Calculated properties

- Na2CrFeF6 (sodium chromium iron fluoride) (C2/m): GGA-PBE (remark: another spin order may be lower) total magnetic moment 7.53 μB per formula unit
- ZnNi2MnO6 (zinc nickel manganese oxide) (R3): r²SCAN+U total magnetic moment 0.00 μB per formula unit
- titanium(IV) iodate (Ti(IO3)4) (P-1): r²SCAN+rVV10 total magnetic moment 0.00 μB per formula unit
- S6O18 (P-1): r²SCAN+D4 total magnetic moment 0.00 μB per formula unit
- LaGeSe3 (P21/c): r²SCAN total magnetic moment 0.00 μB per formula unit
- Sr2ZnN2 (strontium zinc nitride) (I4/mmm): r²SCAN total magnetic moment 0.00 μB per formula unit
- LuCu5S4 (lutetium copper sulfide) (Pmc21): r²SCAN total magnetic moment 0.00 μB per formula unit
- intermetallic HfTiZn4 (F-43m): r²SCAN total magnetic moment 2.48 μB per formula unit
- indium molybdate (In2Mo3O12) (R3): GGA-PBE total magnetic moment 0.00 μB per formula unit
- BiOsTcO6 (bismuth osmium technetium oxide) (P-31c): r²SCAN total magnetic moment 0.00 μB per formula unit
- MgAgAs-type SnAuTm: PBEsol+SOC (remark: other calculations of this phase find no net moment) total magnetic moment 1.34 μB per formula unit
- FeNbBr8 (iron niobium bromide) (Cmcm): r²SCAN+rVV10 total magnetic moment 0.00 μB per formula unit
- ScNiIO6 (P-31c): r²SCAN total magnetic moment 0.00 μB per formula unit
- VTc2Sb (vanadium technetium antimonide) (Fm-3m): r²SCAN+rVV10 total magnetic moment 0.00 μB per formula unit
- MgVO3 (magnesium vanadium oxide) (R3c): r²SCAN total magnetic moment 1.0 μB per formula unit
- MnFCl (F-43m): GGA-PBE (remark: not the ground state) total magnetic moment 5.00 μB per formula unit